Calculated properties

Q: What does DFT-r2SCAN give for α-GaO₂H (Pnma, No. 62)?
A: The shortest O–H distance is 1.00 Å and the shortest Ga–O distance is 1.93 Å.